Computed values

When VAs2O6 [P-31m] (start: HSE06) is calculated with spin-polarised G0W0 from HSE06, the margin from the conduction edge up to the lowest empty d level by G0W0 from HSE06 is 3.16 eV.